Formula, Symmetry, Method, Remark, Result
intermetallic NbCd3, Pm-3m, LAK, -, volume of the unit cell (4 atoms) 84.54 Å³
yttrium zinc germanide (Y4ZnGe3), P4/mmm, PET-OMat-S (machine-learned potential), -, conventional cell volume (8 atoms) 181.8 Å³
potassium beryllium antimonide (KBeSb), P6_3/mmc, PBEsol, -, unit cell volume 162.6 Å³; number of formula units Z 2; volume per atom 27.10 Å³
2H-silver indium oxide, -, PET-OMat-S (machine-learned potential), -, volume of the conventional unit cell (8 atoms) 123.0 Å³; volume per atom 15.38 Å³
intermetallic BaPdAg2, R-3m, r2SCAN, -, conventional cell volume (hexagonal axes) 312.5 Å³; number of formula units Z 3
strontium calcium copper arsenide (SrCaCu2As2), P-3m1, r2SCAN, -, unit cell volume 126.1 Å³; number of formula units Z 1; volume per atom 21.02 Å³
thallium strontium tantalum oxide (Tl2SrTa2O7), C2/m, r2SCAN+rVV10, -, volume of the unit cell 355.7 Å³; number of formula units Z 2; volume per atom 14.82 Å³
Zn2SiO4, I-42d, PET-OMat-S (machine-learned potential), -, unit cell volume (Z = 4) 330.7 Å³
potassium lithium magnesium telluride (KLiMgTe2), P3m1, HSE06, -, cell volume 158.1 Å³; number of formula units Z 1
BaAuGa, Pnma, SevenNet-l3i5 (machine-learned potential), doubtful: it relaxed to a cell whose proportions differ from the given one's by over 8%, cell volume V 329.4 Å³; number of atoms in the cell 12
cesium potassium oxide (CsK3O), P-3m1, r2SCAN, -, unit cell volume (10 atoms) 482.3 Å³
Mg2Ag2Ga2Se3S3, P1, PBEsol, -, volume of the conventional unit cell (12 atoms) 278.1 Å³
niobium ruthenium zinc boride (Nb5Ru10ZnB4), P4/m, r2SCAN, -, volume of the conventional unit cell 260.4 Å³; number of atoms in the cell 20
intermetallic Co2ZnGa, I4/mmm, r2SCAN, -, volume of the conventional unit cell 94.16 Å³; number of formula units Z 2
lanthanum scandium nitride (LaScN2), P4/mmm, AM05, -, volume of the conventional unit cell (Z = 1) 60.61 Å³
GeS7Sb4, P-3m1, r2SCAN+D4, -, unit cell volume 284.3 Å³; number of atoms in the cell 12; volume per atom 23.69 Å³
Mo3Se5Te, Cm, r2SCAN+D3(BJ), -, volume of the unit cell 384.3 Å³; number of formula units Z 2; volume per atom 21.35 Å³
lithium silver vanadium sulfide (Li2AgVS4), P-42m, r2SCAN+rVV10, -, unit cell volume 201.7 Å³; number of atoms in the cell 8
SrPbSn2Se6, P4/mmm, LDA, -, unit cell volume (10 atoms) 286.5 Å³; volume per atom 28.65 Å³
Cs2PS4, P2_1/m, r2SCAN+rVV10, -, unit cell volume 489.3 Å³; number of atoms in the cell 14; volume per atom 34.95 Å³
AgGa4P3Se2, C2, r2SCAN+rVV10, -, volume of the unit cell 434.0 Å³; number of formula units Z 2
GeHf2O8Sn, Cmm2, HSE06, -, unit cell volume 278.2 Å³; number of atoms in the cell 24
intermetallic FeCoPt, P3m1, EAM (force field), -, unit-cell volume (3 atoms) 36.90 Å³
vacancy-ordered double perovskite cesium hexachlorotellurate, -, SCAN, -, unit-cell volume 1157 Å³; number of atoms in the cell 36; volume per atom 32.15 Å³
hafnium diselenide (HfSe2), R-3m, SCAN+rVV10, -, "unit cell volume (hexagonal axes, Z = 3) 231.2 Å³"
InTe, Fm-3m, PBEsol+SOC, -, volume of the unit cell 234.1 Å³; number of formula units Z 4
tantalum niobium chromium nitride (Ta2NbCr3N6), P31m, PET-OMat-S (machine-learned potential), -, unit cell volume (12 atoms) 144.1 Å³; volume per atom 12.01 Å³
potassium gadolinium niobium oxide (K2GdNb5O15), Cmmm, PBE+U, -, volume of the unit cell 648.6 Å³; number of atoms in the cell 46; volume per atom 14.10 Å³
ZrAgZn2, F-43m, PBEsol+SOC, -, volume of the unit cell (16 atoms) 263.3 Å³; volume per atom 16.46 Å³
intermetallic Nb2Ga3, P-1, r2SCAN, -, unit cell volume (Z = 1) 81.97 Å³
chalcopyrite AIS, I-42d, OFR2, -, conventional cell volume (Z = 4) 385.5 Å³
platinum(IV) sulfide (PtS2), P-3m1, r2SCAN+rVV10, doubtful: it relaxed to a cell whose proportions differ from the given one's by over 8%, unit cell volume 56.10 Å³; number of formula units Z 1; volume per atom 18.70 Å³